Calculations on VRb$_2$Cl$_3$F (#71) with PBEsol (remark: not the ground state) yield a cell volume of 339.2 Å³ and a number of formula units Z of 2.

With r²SCAN, we obtain for GaTlSb$_2$ (#115) a volume of the conventional unit cell of 131.6 Å³ and a number of formula units Z of 1.

With SevenNet-0 (machine-learned potential), we obtain for NbTaO$_5$ (#10) a unit cell volume (Z = 2) of 179.9 Å³.

With r2SCAN+rVV10, we obtain for C$_{18}$H$_{26}$MgN$_8$O$_{10}$S$_2$ (#2) a volume of the conventional unit cell of 631.8 Å³ and a number of atoms in the cell of 65.

With HSEsol, we obtain for SnRb$_4$P$_2$ (#166) a conventional cell volume (hexagonal axes, Z = 3) of 829.7 Å³.

With PBEsol, we obtain for Ta$_3$CN$_2$ (#38) a cell volume V of 275.0 Å³ and a number of atoms in the cell of 24.

With PBEsol, we obtain for VNiIrPt (Pmmm) a volume of the conventional unit cell of 52.09 Å³, a number of atoms in the cell of 4 and a volume per atom of 13.02 Å³.

With GAM, we obtain for Pd$_2$Fe$_4$Nb$_5$Ti (#139) a volume of the unit cell (24 atoms) of 354.3 Å³.